We ran SevenNet-l3i5 (machine-learned potential) on Ir₃Fe (I4/mmm) and found that its unit cell volume (Z = 2) is 109.9 Å³. When Sn₃InAu₄ (Pmm2) is calculated with DFT (r2SCAN), the unit cell volume (Z = 1) is 181.4 Å³. We ran SevenNet-0 (machine-learned potential) on Sc₅BN₆ (P3m1) and found that its unit-cell volume (12 atoms) is 161.0 Å³ and its volume per atom is 13.41 Å³. When MnNa₃CAsO₇ (P2₁/m) is calculated with DFT (PBEsol), the volume of the conventional unit cell (Z = 2) is 326.7 Å³. When YIn₃N₄ (P2₁/m) is calculated with DFT (PBEsol), the cell volume V (Z = 2) is 207.9 Å³. We ran MACE-MPA-0+D3(BJ) (machine-learned potential) on MgO₃ (Aea2) and found that its unit-cell volume (Z = 4) is 155.1 Å³. When HfAu4Ag (C2/m) is calculated with hybrid DFT (HSE06), the unit cell volume (Z = 2) is 218.3 Å³. When Al₂GaInSb₃As (Cm) is calculated with DFT (PBEsol), the unit-cell volume is 456.9 Å³, the number of formula units Z is 2 and the volume per atom is 28.55 Å³. We ran DFT-LDA on MgAuTa₂ (P4/mmm) and found that its volume of the unit cell (4 atoms) is 68.87 Å³. When TaO (Pm-3m) is calculated with WC, the cell volume V is 74.16 Å³ and the number of formula units Z is 3. When ZrTiSSe₃ (P3m1) is calculated with r2SCAN+D3(BJ), the cell volume V (6 atoms) is 138.7 Å³ and the volume per atom is 23.12 Å³. When AcBaCsCl₆ (P3̄1c) is calculated with r2SCAN+rVV10, the volume of the conventional unit cell (18 atoms) is 724.1 Å³. When Cs₃SbAsI₉ (P3m1) is calculated with DFT (PBEsol), the cell volume V (Z = 1) is 593.3 Å³. When Hf₄C₂TeSe (P6̄m2) is calculated with SevenNet-l3i5 (machine-learned potential), the cell volume V is 135.7 Å³ and the number of formula units Z is 1. When Na3Fe3NiO8 (R-3m) is calculated with DFT (PBEsol) (remark: doubtful), the cell volume V (hexagonal axes) is 446.9 Å³, the number of atoms in the cell is 45 and the volume per atom is 9.932 Å³. When Ta₂LiCsO₆ (R3m) is calculated with SevenNet-l3i5 (machine-learned potential), the unit cell volume (hexagonal axes) is 410.8 Å³ and the number of atoms in the cell is 30. When Ni2CuAs (P-3c1) is calculated with DFT (PBE), the unit cell volume is 300.2 Å³, the number of formula units Z is 6 and the volume per atom is 12.51 Å³. When Nb₃NaSe₆ (P6̄2m) is calculated with r2SCAN+rVV10, the unit cell volume (Z = 1) is 239.3 Å³ and the volume per atom is 23.93 Å³. We ran EAM (force field) on AlCuAgPt (Pmmm) (remark: doubtful: it relaxed to a cell whose proportions differ from the given one's by over 8%) and found that its volume of the conventional unit cell is 58.49 Å³ and its number of formula units Z is 1. When GaAlSe₂ (Cm) is calculated with rVV10, the unit cell volume is 619.2 Å³, the number of formula units Z is 6 and the volume per atom is 25.80 Å³. We ran DFT (r2SCAN) on Hf₅Mg₃O₁₃ (R3̄) and found that its cell volume (hexagonal axes) is 1449 Å³ and its number of atoms in the cell is 126. We ran r2SCAN+rVV10 on ReHgCl₆ (C2) and found that its volume of the unit cell is 416.6 Å³ and its number of formula units Z is 2. We ran DFT (r2SCAN) on Mg12RhCu6 (Im-3) and found that its volume of the unit cell is 660.1 Å³ and its number of atoms in the cell is 38. We ran DFT (r2SCAN) on ScGa2AlN4 (R-3m) and found that its cell volume V (hexagonal axes) is 231.4 Å³ and its number of atoms in the cell is 24. When Cd₃Au₂Y₃ (P6̄2m) is calculated with DFT (r2SCAN), the conventional cell volume is 192.3 Å³ and the number of formula units Z is 1. When GaBNP (P-6m2) is calculated with DFT-LDA, the unit-cell volume is 59.00 Å³ and the number of atoms in the cell is 4. When LaBaNaBr₆ (P3) is calculated with hybrid DFT (HSE06), the unit-cell volume (9 atoms) is 278.6 Å³. When Cd₂SSe (R3̄m) is calculated with rev-vdW-DF2, the unit cell volume (hexagonal axes) is 261.2 Å³ and the number of formula units Z is 3. We ran hybrid DFT (HSE06) on Hg₂Cd₂BeS₅ (P1) and found that its unit cell volume (Z = 1) is 228.9 Å³. We ran DFT (r2SCAN) on Mo₄V₂Ge₃C₃ (C2/c) and found that its cell volume V (Z = 4) is 611.5 Å³. We ran hybrid DFT (HSE06) on Zn₅SSe₄ (R3m) and found that its cell volume V (hexagonal axes, 30 atoms) is 675.0 Å³. When RuTiCaBaO₆ (Pmmm) is calculated with DFT (r2SCAN), the cell volume is 120.9 Å³, the number of formula units Z is 1 and the volume per atom is 12.09 Å³.